Simulation summary

HSEsol gives a (100)-oriented surface of RbMgMnCl<sub>6</sub> in C2, #5 (13.0 Å film) a largest atomic spin magnetic moment of 3.848 μB.

HSE06 with spin–orbit coupling gives valence-band holes in ZnScRhO<sub>4</sub> in Imma, #74 a thermopower S with 1e+18 carriers/cm³ at 900 K of 766 μV/K, a thermopower S with 1e+19 carriers/cm³ at 900 K of 568 μV/K, a thermopower S with 1e+20 carriers/cm³ at 900 K of 371 μV/K and a thermopower S with 1e+21 carriers/cm³ at 900 K of 188 μV/K.

r2SCAN predicts that Nb<sub>3</sub>AlB<sub>4</sub> in Pmmm, #47 has an electric field gradient (EFG) V<sub>zz</sub> at aluminum nuclei of -0.22 ×10²¹ V/m², an EFG asymmetry parameter η at the Al site of 0.21, an absolute value of the nuclear quadrupole coupling constant of aluminum of 0.778 MHz and a maximum aluminum nuclear quadrupole resonance (NQR) frequency of 0.231 MHz.

r2SCAN+rVV10 gives amorphous Zr54Hf46 oxide (remark: a learned potential made the glass) a Cahill-Pohl minimum thermal conductivity at 300 K of 0.95 W m-1 K-1, a Cahill–Pohl κ<sub>min</sub>(T → ∞) of 1.1 W m-1 K-1, a longitudinal elastic wave speed of 5.09 km s⁻¹ and a shear wave speed of 2.65 km s⁻¹.

r2SCAN gives Ti<sub>4</sub>Nb<sub>3</sub>Rh in Pmmm, #47 a Bader partial charge averaged over Ti sites of 0.94 e, a Bader partial charge averaged over Nb sites of -0.64 e and a Bader partial charge averaged over Rh sites of -1.83 e.

r2SCAN predicts that La<sub>2</sub>Au<sub>4</sub>Al<sub>3</sub>Si in P-4m2, #115 has a bulk resistivity times mean free path along the axis where the product is largest of 24.3 ×10⁻¹⁶ Ω m².

r2SCAN+rVV10 predicts that AgBiP2S6 in P-1 has a single-axis rms displacement u<sub>rms</sub> (Ag, 298 K) of 0.183 Å, a single-axis rms displacement u<sub>rms</sub> (Bi, 298 K) of 0.126 Å, a single-axis rms displacement u<sub>rms</sub> (P, 298 K) of 0.099 Å and a single-axis rms displacement u<sub>rms</sub> (S, 298 K) of 0.116 Å.

r2SCAN predicts that 189Os Mössbauer spectroscopy of Gd<sub>2</sub>OsIrP<sub>2</sub>O<sub>2</sub> in P-4m2, #115 has an isomer shift δ at the Os site referred to the iridium-189 source of 0.59 mm/s.

r2SCAN+rVV10 gives Sc<sub>2</sub>H<sub>2</sub>Br<sub>3</sub>Cl in P3m1, #156 an electron density-of-states effective mass of 8.0 m_0, an electron effective density of states (Nc) at 300 K of 5.6e+20 cm⁻³, a splitting between the lowest and second-lowest conduction bands of 0.00 eV, a m<sub>h</sub> of 1.4 m_0, a valence band DOS mass of 2.1 m_0 and an effective valence band density of states (300 K) of 7.6e+19 cm⁻³.

r2SCAN with spin–orbit coupling predicts that electron carriers in PbSnTe<sub>2</sub> in R-3m, #166 (remark: The undoped crystal's own electrons and holes change the coefficient by 10 μV/K or more up to 10¹⁸ per cm³ at 300 K, up to 10¹⁹ at 600 K and up to 10²⁰ at 900 K, and the second set's often at heavier doping and lower temperature too. Those values, of which some even have their sign reversed, hang on the gap, and on giving electrons and holes the same relaxation time. r2SCAN usually makes a gap too narrow. HSE06 gives these bands a gap of 0.06 eV) has a maximum PF/τ at 300 K with a Seebeck coefficient of at least 100 μV/K in magnitude of 4.2 ×10¹⁰ W/(m K² s) and a maximum PF/τ at 600 K with a Seebeck coefficient of at least 100 μV/K in magnitude of 46 ×10¹⁰ W/(m K² s).

r2SCAN predicts that Sc<sub>2</sub>Zn<sub>3</sub>Ge in Pmm2, #25 has a d<sub>NN</sub>(Zn–Zn) of 2.42 Å, a shortest Zn–Ge distance of 2.49 Å, a shortest Sc–Zn distance of 2.91 Å and a shortest Sc–Ge distance of 2.93 Å.

r2SCAN predicts that Mg<sub>5</sub>B<sub>2</sub> in R-3m, #166 has a calculated density of 2.02 g/cm^3, an energy relative to competing phases of 9 meV atom⁻¹, an atomisation energy per atom of 3.06 eV/atom and a N(E<sub>F</sub>) of 0.30 per eV per atom.

r2SCAN gives Pb<sub>3</sub>SnS<sub>4</sub> in Pmma, #51 a calculated density of 6.807 g/cm^3, an average nearest-neighbor distance of 2.845 Å, an a-axis lattice constant of 5.937 Å, a unit-cell parameter b of 5.932 Å and a c-axis length of 12.03 Å.

LDA predicts that a (11-20)-oriented surface of BeZnS<sub>2</sub> in Cm, #8 (7.2 Å film) (remark: doubtful: it includes the strain energy of another functional's geometry) has a surface energy per unit area of 0.64 J/m².

r2SCAN+U gives hexagonal perovskite RbNiCl<sub>3</sub> a shortest Ni–Cl distance of 2.42 Å and a shortest Rb–Cl distance of 3.50 Å.

r2SCAN predicts that Y<sub>2</sub>Rh<sub>3</sub>Sn<sub>5</sub> in Cmc2<sub>1</sub>, #36 has a magnetization M of 0.00 μ_B/atom.

r2SCAN shifted to the HSE06 gap gives GdHfF7 in P21 an index of refraction at 589 nm along a principal axis tilted 10° from a of 1.46, a refractive index n<sub>b</sub> at 589 nm of 1.46 and a refractive index n for 589 nm light polarised almost normal to the a–b plane of 1.47.

r2SCAN gives CaAu<sub>2</sub>Zn<sub>4</sub> in P4<sub>2</sub>/mnm, #136 an imaginary part of the interband dielectric function at 0.5 eV of 86, an imaginary part of the interband dielectric function at 0.75 eV of 51, an imaginary part of the interband dielectric function at 1 eV of 30, an imaginary part of the interband dielectric function at 1.25 eV of 25, an imaginary part of the interband dielectric function at 1.5 eV of 20 and an imaginary part of the interband dielectric function at 2 eV of 20.

r2SCAN gives La<sub>8</sub>MgCo<sub>2</sub> in C2/m, #12 an electric field gradient (EFG) V<sub>zz</sub> at magnesium nuclei of -1.79 ×10²¹ V/m², an EFG asymmetry parameter η at the Mg site of 0.70, an absolute value of the nuclear quadrupole coupling constant of magnesium of 8.59 MHz, a maximum magnesium nuclear quadrupole resonance (NQR) frequency of 2.39 MHz, an electric field gradient (EFG) V<sub>zz</sub> at cobalt nuclei of -6.20 ×10²¹ V/m² and an EFG asymmetry parameter η at the Co site of 0.61.

r2SCAN predicts that Y<sub>3</sub>Ir<sub>2</sub>Ge<sub>4</sub> in C2/m, #12 has an ε<sub>1</sub> at 633 nm of 4.4 and an imaginary relative permittivity (2nk) at 633 nm of 16.

r2SCAN+rVV10 predicts that an α-Al(110)/cubic CuI(110) stack (remark: this method failed a lab check: work of separation) has a work of separation of 0.835 J/m².

r2SCAN+rVV10 predicts that Ba<sub>2</sub>SiSe<sub>3</sub>S in P2<sub>1</sub>/m, #11 has a V/N of 29.3 Å^3/atom.

r2SCAN, against HSE06's band edges predicts that the Mn<sub>i</sub> defect in Mg<sub>2</sub>SeS in P-4m2, #115 has a donor ionisation energy (E<sub>C</sub> − E<sub>D</sub>) of 0.64 eV and a deepest defect transition level, from the nearer of the VBM and CBM of 1.13 eV.

r2SCAN and r2SCAN+rVV10 predicts that InPSe3S in P1, triclinic has a highest polar LO phonon frequency of 537 cm⁻¹.